SrSb₂O₂(CO₃)₂ (Ccc2) by PBEsol → magnetic moment per formula unit 0.00 μB
M'-DyTaO₄ by revTPSS (remark: other calculations of this phase find no net moment) → magnetic moment per formula unit 5.00 μB
Li4Mg2GaAl (Cmm2) by r²SCAN → magnetic moment per formula unit 0.00 μB
Cu₂SnTaTe₅ (P6₃mc) by r²SCAN+rVV10 (remark: the magnetic order is undecided) → magnetic moment per formula unit 0.00 μB
Mg₂VTaN₄ (P2/m) by PBEsol → magnetic moment per formula unit 0.00 μB
Pt₃Ag₂Au₄ (P3̄m1) by r²SCAN+rVV10 → magnetic moment per formula unit 0.00 μB
KV₄O₁₀ (Cmcm) by r²SCAN (remark: the magnetic order is undecided) → magnetic moment per formula unit 0.00 μB
KLiZnS₂ (I4̄m2) by r²SCAN → magnetic moment per formula unit 0.00 μB